1. tetragonal La2MgO2Se2 (P-4m2): r2SCAN avg. on-site spring constant k of La 189 N/m, avg. on-site spring constant k of Mg 88 N/m, avg. on-site spring constant k of O 143 N/m, avg. on-site spring constant k of Se 79 N/m
2. K2AgAs (Cmcm): r2SCAN+rVV10 avg. on-site spring constant k of K 28 N/m, avg. on-site spring constant k of Ag 76 N/m, avg. on-site spring constant k of As 89 N/m
3. trigonal BaGeV2O8 (P-3): r2SCAN avg. on-site spring constant k of Ba 69 N/m, avg. on-site spring constant k of Ge 402 N/m, avg. on-site spring constant k of V 817 N/m, avg. on-site spring constant k of O 264 N/m
4. tetragonal Be2SeS (I-42d): r2SCAN avg. on-site spring constant k of Be 137 N/m, avg. on-site spring constant k of Se 184 N/m, avg. on-site spring constant k of S 187 N/m